{"compound": "altaite (PbTe)", "method": "r²SCAN+rVV10", "cell volume V [Å³]": 273.6, "number of formula units Z": 4}
{"compound": "Tl3AsSe3", "space_group": "R3m, #160", "method": "vdW-DF3-opt2", "cell volume V (hexagonal axes, 21 atoms) [Å³]": 606.9, "volume per atom [Å³]": 28.90}
{"compound": "Sr2RhTaO6", "space_group": "I4/m", "method": "r²SCANh", "cell volume V [Å³]": 248.4, "number of atoms in the cell": 20}
{"compound": "antifluorite Li2S", "space_group": "Fm-3m, #225", "method": "PBE", "cell volume V [Å³]": 185.7, "number of atoms in the cell": 12}
{"compound": "CsCl-type TlI", "space_group": "Pm-3m, #221", "method": "HSE06+D3", "cell volume V (Z = 1) [Å³]": 70.90, "volume per atom [Å³]": 35.45}
{"compound": "InGe", "space_group": "P4/mmm, #123", "method": "PET-MAD-S 1.6 (machine-learned potential)", "cell volume V (2 atoms) [Å³]": 43.91}
{"compound": "BaSrNb2O6", "space_group": "Fm-3m", "method": "r²SCAN+rVV10", "cell volume V (40 atoms) [Å³]": 534.7}
{"compound": "ScPtNiZn", "space_group": "I-4m2, #119", "method": "SCAN+rVV10", "cell volume V [Å³]": 114.0, "number of formula units Z": 2}
{"compound": "NiTaMo4", "space_group": "Cmmm, #65", "method": "EAM (force field)", "cell volume V (Z = 2) [Å³]": 184.9}
{"compound": "HfMnIr2", "space_group": "Pmmm, #47", "method": "r2SCAN", "cell volume V [Å³]": 62.96, "number of formula units Z": 1}
{"compound": "CuPbBi", "space_group": "F-43m, #216", "method": "PBEsol", "cell volume V [Å³]": 299.9, "number of atoms in the cell": 12}
{"compound": "HgIn2Se3", "space_group": "C2/m", "method": "r²SCAN+rVV10", "cell volume V (24 atoms) [Å³]": 751.0}
{"compound": "Rh3F4", "space_group": "Cmmm, #65", "method": "r2SCAN", "cell volume V [Å³]": 186.3, "number of formula units Z": 2}
{"compound": "Ag2ZnSiTe4", "space_group": "I-4, #82", "method": "PBEsol", "cell volume V (Z = 2) [Å³]": 463.0, "volume per atom [Å³]": 28.94}
{"compound": "HfPt2Cu", "space_group": "Pmmn", "method": "r2SCAN", "cell volume V [Å³]": 123.9, "number of atoms in the cell": 8}
{"compound": "Rb4BeAsP", "space_group": "Cm, #8", "method": "HSE06", "cell volume V [Å³]": 1580, "number of formula units Z": 6}